Computed values

tetragonal FeCdO2 [P4/mmm]; DFT (PBEsol); volume of the unit cell: 46.30 Å³; number of atoms in the cell: 4
B2 CoHf; PET-OMat (a learned potential that was trained on PBE), at its own relaxed structure and not DFT's; volume of the unit cell: 31.50 Å³; number of formula units Z: 1
alpha-chromia; r²SCAN+U; volume of the unit cell (hexagonal axes): 291.3 Å³; number of formula units Z: 6; volume per atom: 9.710 Å³
hexagonal GaLu2P3 [P-6m2]; r2SCAN meta-GGA; volume of the unit cell (Z = 1): 120.6 Å³
monoclinic KO2I [C2/c]; DFT (PBEsol); volume of the unit cell (Z = 4): 338.1 Å³; volume per atom: 21.13 Å³
hexagonal Os2Gd2I [P-6m2]; r2SCAN meta-GGA; volume of the unit cell: 134.8 Å³; number of formula units Z: 1
CdHg4Se2Te3 [I-4m2]; SG4; volume of the unit cell: 644.6 Å³; number of formula units Z: 2
tetragonal MnPb2O4 [P-421c]; r²SCAN+U; volume of the unit cell (56 atoms): 855.7 Å³; volume per atom: 15.28 Å³
orthorhombic Al8GeO14 [Pmc21]; r2SCAN meta-GGA; volume of the unit cell: 530.4 Å³; number of atoms in the cell: 46
tetragonal TlIr2Sc3 [P4/mmm]; PET-OMat-S (machine-learned potential); volume of the unit cell (Z = 1): 114.8 Å³
tetragonal cadmium selenide [P42/mnm]; r2SCAN meta-GGA; volume of the unit cell (Z = 4): 242.6 Å³
tetragonal Pb3Sn2Ge5 [I-4m2]; LAK; volume of the unit cell (20 atoms): 660.8 Å³; volume per atom: 33.04 Å³
hexagonal VRbCl3 [P63/mmc]; MACE-MPA-0 (machine-learned potential); volume of the unit cell: 266.6 Å³; number of atoms in the cell: 10
MnPtNi2N [P4/mmm]; DFT (PBEsol); volume of the unit cell: 54.21 Å³; number of atoms in the cell: 5
tetragonal NiRu3Si2 [P-4m2]; PET-OMat-S (machine-learned potential); volume of the unit cell: 85.93 Å³; number of atoms in the cell: 6; volume per atom: 14.32 Å³
tetragonal TiNb2Mg2 [I4/mmm]; r2SCAN meta-GGA; volume of the unit cell: 189.2 Å³; number of atoms in the cell: 10
Ca2Mg3Ga4 [Cmce]; r2SCAN meta-GGA; volume of the unit cell: 789.5 Å³; number of atoms in the cell: 36
orthorhombic HfB2O5 [Pnnm]; r2SCAN meta-GGA; volume of the unit cell (Z = 2): 193.4 Å³
tetragonal MnPbBaO4 [I4mm]; DFT (PBEsol) (remark: doubtful: it relaxed to a cell whose proportions differ from the given one's by over 8%); volume of the unit cell (14 atoms): 191.9 Å³
rhombohedral VNb2HfC4 [R3m]; DFT (PBEsol); volume of the unit cell (hexagonal axes, Z = 3): 257.4 Å³
cubic Sn3CeO8 [Pm-3m]; optPBE-vdW; volume of the unit cell (Z = 1): 145.4 Å³
rhombohedral Zr2Y2N3 [R-3m]; DFT (PBEsol); volume of the unit cell (hexagonal axes): 315.2 Å³; number of formula units Z: 3
hexagonal diplatinum silicide; PET-OMat-S (machine-learned potential); volume of the unit cell: 133.9 Å³; number of atoms in the cell: 9
trigonal Zn3Au2 [P-3m1]; HSE06 hybrid DFT; volume of the unit cell (5 atoms): 87.96 Å³; volume per atom: 17.59 Å³
orthorhombic B3AlNAs3 [Amm2]; GFN1-xTB (tight binding); volume of the unit cell: 203.8 Å³; number of formula units Z: 2
rhombohedral HfLa2MgO6 [R-3]; r2SCAN meta-GGA; volume of the unit cell (hexagonal axes): 389.4 Å³; number of formula units Z: 3
orthorhombic BiGa2SbO8 [Immm]; HSE06 hybrid DFT; volume of the unit cell: 269.2 Å³; number of formula units Z: 2
rhombohedral potassium magnesium carbonate [R-3m]; PBE+D3; volume of the unit cell (hexagonal axes): 401.6 Å³; number of formula units Z: 3; volume per atom: 12.17 Å³
tetragonal W2LaSi2C [P4/mmm]; vdW-DF2; volume of the unit cell (6 atoms): 105.0 Å³; volume per atom: 17.50 Å³
rhombohedral Bi2AuGa [R3m]; optB88-vdW; volume of the unit cell (hexagonal axes): 409.6 Å³; number of formula units Z: 3
cubic AlFe7N2 [Fm-3m]; r2SCAN meta-GGA; volume of the unit cell (40 atoms): 436.4 Å³; volume per atom: 10.91 Å³
wurtzite indium antimonide [P63mc]; MACE-MPA-0 (machine-learned potential); volume of the unit cell: 144.4 Å³; number of atoms in the cell: 4